Computed values

Crystal  Space group  Theory  Result
C$_{12}$H$_{14}$CuN$_{4}$O$_{4}$  #43  r²SCAN+rVV10  mean Bader basin volume (Cu) 12.8 Å³; mean Bader basin volume (C) 8.7 Å³; mean Bader basin volume (O) 15.9 Å³; mean Bader basin volume (N) 12.3 Å³; mean Bader basin volume (H) 6.1 Å³
YGaIrO6  P-31c  r2SCAN  mean electron mass 2.00 electron masses